a-Si0.62Al0.38O0.53N0.86
functional: r2SCAN+rVV10
remark: a learned potential made the glass
c_v (harmonic, 500 K): 0.977 kJ/(kg K)
c_v (harmonic, 600 K): 1.04 kJ/(kg K)

PbTi2C MAX phase
functional: r²SCAN
specific surface energy of the easiest face in its most favourable termination: 0.69 J m⁻²
work function of the most stable termination of the lowest-energy surface: 4.74 eV

α-thallium metal
functional: B3LYP
elastic stiffness coefficient c33: 44.6 GPa
elastic stiffness coefficient c44: 5.5 GPa
elastic stiffness coefficient c66: 3.7 GPa
lab value: C33 = 52.8 GPa (hexagonal, single crystal, 298 K, adiabatic), C44 = 7.3 GPa (hexagonal, single crystal, 298 K, adiabatic), C66 = 2.7 GPa (hcp, 300 K)

orthorhombic CrNb5 (space group Cmmm), external pressure of 20 GPa
functional: MS-PBEl
density of electronic states g(E) within roughly 0.2 eV on either side of the Fermi level: 1.111 states/eV per atom